Experiment gives GaAs (F-43m) a formation enthalpy of -71 kJ/mol, or -0.368 eV/atom (298 K). When GaAs is calculated with HSEsol, the E_f is -0.45 eV/atom.

We ran GGA-PBEsol on ZrFeRhGa (space group F-43m) and found that its E_f is -0.60 eV/atom.